Computed values

| Formula | experimental value | Theory | Remark | Result |
|---|---|---|---|---|
| rhombohedral Bi₂Te₃(0001)/hexagonal WS₂(0001) junction | - | r2SCAN+rVV10 with HSE06 band edges | - | conduction band offset Ec(Bi₂Te₃) − Ec(WS₂) -1.10 eV |
| cubic BaO(100)/SiC(100) [F4̄3m] junction | - | r2SCAN+rVV10 with HSE06 band edges | - | conduction band offset Ec(BaO) − Ec(SiC) 2.06 eV |
| cubic Si(110)/cubic GaAs(110) junction | the interface of Si with GaAs: conduction band offset = 0.19 eV (GaAs's edge is the higher, (110) face, amorphous Si on GaAs(110), photoemission) | r2SCAN+rVV10 | this method missed its lab check | conduction band offset Ec(Si) − Ec(GaAs) -0.44 eV |